Simulation summary

Q: What does GGA-PBEsol give for CuAu2Ta (space group P4/mmm)?
A: The elastic stiffness constant C13 is 179.7 GPa, the elastic stiffness constant C33 is 209.0 GPa, the elastic stiffness constant C44 is 111.2 GPa, the νH is 0.368, the polycrystalline longitudinal sound velocity is 3.946 km s⁻¹ and the polycrystalline transverse sound velocity is 1.804 km s⁻¹.

Task: estimate the r2SCAN meta-GGA result for ZnSrSi (space group P-6m2) (with the lattice vectors of LaZnSi).
Answer: elastic stiffness constant C13 36.10 GPa, elastic stiffness constant C33 102.0 GPa, elastic stiffness constant C44 41.65 GPa, νH 0.215, polycrystalline longitudinal sound velocity 5.450 km s⁻¹ and polycrystalline transverse sound velocity 3.284 km s⁻¹

Q: What does r2SCAN meta-GGA give for AlCu2Ca (space group R-3m)?
A: The elastic stiffness constant C13 is 18.08 GPa, the elastic stiffness constant C33 is 88.99 GPa, the elastic stiffness constant C44 is 16.91 GPa, the νH is 0.265, the polycrystalline longitudinal sound velocity is 5.083 km s⁻¹ and the polycrystalline transverse sound velocity is 2.875 km s⁻¹.